Simulation summary

compound & space group & functional & remark & ω_max(Γ) [cm-1] \\
\hline
NaLiBe2Bi2 & P-3m1 & PET-OMAD-S (machine-learned potential) & without LO-TO splitting & 427 \\
Hf3CoNi2Si3 & P3m1, #156 & MACE-MPA-0 (machine-learned potential) & without LO-TO splitting & 313 \\